Computed values

Crystal & Symmetry & Functional & Result \\
\hline
Y$_4$GeAsTe$_2$ & P2/m, #10 & r2SCAN+rVV10 & plasma frequency 3.50 eV; root-mean-square Fermi velocity 6.99 ×10⁵ m/s; product of electrical resistivity ρ and carrier mean free path λ 28.5 ×10⁻¹⁶ Ω m²; minimum plasma frequency 3.16 eV; plasma frequency along the direction where it is highest 3.69 eV; electrical resistivity times electron mean free path (ρ·λ) for transport along the best axis 26.4 ×10⁻¹⁶ Ω m² \\
Sc$_3$Pt$_2$Ga$_9$ & Immm, #71 & DFT (r2SCAN) & plasma frequency 3.82 eV; root-mean-square Fermi velocity 5.48 ×10⁵ m/s; product of electrical resistivity ρ and carrier mean free path λ 19.9 ×10⁻¹⁶ Ω m²; minimum plasma frequency 2.53 eV; plasma frequency along the direction where it is highest 4.51 eV; electrical resistivity times electron mean free path (ρ·λ) for transport along the best axis 14.1 ×10⁻¹⁶ Ω m² \\
ZrNiIr$_2$ & P4/mmm, #123 & DFT (r2SCAN) & plasma frequency 5.35 eV; root-mean-square Fermi velocity 4.86 ×10⁵ m/s; product of electrical resistivity ρ and carrier mean free path λ 9.09 ×10⁻¹⁶ Ω m²; minimum plasma frequency 4.61 eV; plasma frequency along the direction where it is highest 5.69 eV; electrical resistivity times electron mean free path (ρ·λ) for transport along the best axis 8.17 ×10⁻¹⁶ Ω m² \\
Ni3B & P21/m & DFT (r2SCAN) & plasma frequency 4.31 eV; root-mean-square Fermi velocity 3.49 ×10⁵ m/s; product of electrical resistivity ρ and carrier mean free path λ 9.74 ×10⁻¹⁶ Ω m²; minimum plasma frequency 3.92 eV; plasma frequency along the direction where it is highest 4.55 eV; electrical resistivity times electron mean free path (ρ·λ) for transport along the best axis 8.78 ×10⁻¹⁶ Ω m² \\
ZrTi3Mn2 & P4/mmm & DFT (r2SCAN) & plasma frequency 3.47 eV; root-mean-square Fermi velocity 2.71 ×10⁵ m/s; product of electrical resistivity ρ and carrier mean free path λ 12.1 ×10⁻¹⁶ Ω m²; minimum plasma frequency 2.40 eV; plasma frequency along the direction where it is highest 3.89 eV; electrical resistivity times electron mean free path (ρ·λ) for transport along the best axis 9.45 ×10⁻¹⁶ Ω m² \\
ordered Zn$_2$Ga$_{0.5}$Al$_{2.5}$ & C2/m, #12 & DFT (r2SCAN) & plasma frequency 10.58 eV; root-mean-square Fermi velocity 13.5 ×10⁵ m/s; product of electrical resistivity ρ and carrier mean free path λ 6.32 ×10⁻¹⁶ Ω m²; minimum plasma frequency 9.25 eV; plasma frequency along the direction where it is highest 11.35 eV; electrical resistivity times electron mean free path (ρ·λ) for transport along the best axis 5.63 ×10⁻¹⁶ Ω m² \\
Sr$_2$Rh$_2$As & C2/c, #15 & DFT (r2SCAN) & plasma frequency 1.56 eV; root-mean-square Fermi velocity 3.57 ×10⁵ m/s; product of electrical resistivity ρ and carrier mean free path λ 80.3 ×10⁻¹⁶ Ω m²; minimum plasma frequency 1.14 eV; plasma frequency along the direction where it is highest 2.00 eV; electrical resistivity times electron mean free path (ρ·λ) for transport along the best axis 53.9 ×10⁻¹⁶ Ω m² \\
Ca$_3$AgO$_4$ & Pm-3m, #221 & DFT (r2SCAN) & plasma frequency 3.28 eV; root-mean-square Fermi velocity 5.81 ×10⁵ m/s; product of electrical resistivity ρ and carrier mean free path λ 26.7 ×10⁻¹⁶ Ω m² \\
Co$_3$Pt$_7$ & C2/m, #12 & DFT (r2SCAN) & plasma frequency 4.50 eV; root-mean-square Fermi velocity 3.58 ×10⁵ m/s; minimum plasma frequency 3.74 eV; plasma frequency along the direction where it is highest 5.06 eV \\
Ba$_3$Mg$_7$Ag$_4$ & C2/m, #12 & DFT (r2SCAN) & plasma frequency 3.65 eV; root-mean-square Fermi velocity 4.51 ×10⁵ m/s; product of electrical resistivity ρ and carrier mean free path λ 18.5 ×10⁻¹⁶ Ω m²; minimum plasma frequency 2.67 eV; plasma frequency along the direction where it is highest 4.57 eV; electrical resistivity times electron mean free path (ρ·λ) for transport along the best axis 12.7 ×10⁻¹⁶ Ω m² \\
TlPbGeTe$_3$ & P2$_1$/m, #11 & r2SCAN+rVV10 & plasma frequency 2.12 eV; root-mean-square Fermi velocity 6.22 ×10⁵ m/s; product of electrical resistivity ρ and carrier mean free path λ 69.9 ×10⁻¹⁶ Ω m²; minimum plasma frequency 0.89 eV; plasma frequency along the direction where it is highest 3.30 eV; electrical resistivity times electron mean free path (ρ·λ) for transport along the best axis 29.3 ×10⁻¹⁶ Ω m² \\
TmNiP & P6$_3$/mmc, #194 & DFT (r2SCAN) & plasma frequency 3.73 eV; root-mean-square Fermi velocity 4.57 ×10⁵ m/s; product of electrical resistivity ρ and carrier mean free path λ 17.2 ×10⁻¹⁶ Ω m²; minimum plasma frequency 3.37 eV; plasma frequency along the direction where it is highest 3.89 eV; electrical resistivity times electron mean free path (ρ·λ) for transport along the best axis 16.9 ×10⁻¹⁶ Ω m² \\